Simulation summary

crystal & space group & functional & result \\
\hline
Cu3KS2 & C2/m, no. 12 & PBEsol & unit-cell volume 413.0 Å³; number of atoms in the cell 24 \\
NbFr2SeI3Cl2 & Cm, no. 8 & r2SCAN & conventional cell volume (18 atoms) 730.5 Å³ \\
WFe3 & P4/mmm & MACE-MPA-0 (machine-learned potential) & unit cell volume (4 atoms) 50.52 Å³ \\
MoPm16Se7O48 & P-1, no. 2 & r2SCAN & conventional cell volume (72 atoms) 944.6 Å³; volume per atom 13.12 Å³ \\
Zr3O3N2 & Cmc21, no. 36 & r2SCAN & unit cell volume 456.0 Å³; number of atoms in the cell 32 \\
AlAuNb2 & I4/mmm, no. 139 & PET-MAD-S 1.6 (machine-learned potential) & cell volume 133.8 Å³; number of formula units Z 2 \\
MoWO5 & I4mm & PET-OMat-S (machine-learned potential) & unit cell volume 261.6 Å³; number of formula units Z 2 \\
Al4CoRh5 & P4/mmm, no. 123 & PBEsol & conventional cell volume 129.9 Å³; number of formula units Z 1 \\